Computed values

formula	symmetry	case	measured	theory	remark	conduction-band effective mass [m_0]
AgThCuS3	Cmcm	on the lattice of KThCuS3	-	PBEsol	-	1.12
B2AsSb	R3m, #160	at 2 GPa	-	PBEsol	-	0.30
SnCl4	P2/c, #13	-	-	PBE+D3(BJ)	-	0.76
ilmenite-type MgSiO3	-	-	-	PBE	-	0.39
AgP2	P21/c	-2% biaxial strain in the (001) plane	-	PBEsol+D3	doubtful	0.46
ScInN2	R-3m, #166	-	-	vdW-DF2	-	0.18
CuNbO3	R3c, #161	-	-	r2SCAN	-	0.96
BaO	P6_3/mmc, #194	-	BaO (phase not stated): electron mass = 0.86 m_e (500 to 700 K, polaron, Hall mobility)	r2SCAN	-	0.63
Sc3AlN4	I4/mmm, #139	-	-	LAK	doubtful	0.30
Sr2AsBr	R-3m	-	-	WC	-	0.21
LiGaGe-type LiZnSb	-	-	-	r2SCAN	-	0.29
Li2Co3NbO8	P6_3mc, #186	-	-	PBE	doubtful	4.39
GeSiC2	P-6m2, #187	uniaxial strain ε = +1% along [0001]	-	PBE+D3(BJ)	-	0.41
cubic ZnSe	-	-	electron mass = 0.14 m_e (298 K)	PBEsol	-	0.09
SrMg2N2	P-3m1, #164	same cell size and shape as CaMg2N2	-	r2SCAN	-	0.50
CuAu-ordered GaAlAs2	P-4m2	-	-	PBE	doubtful	0.08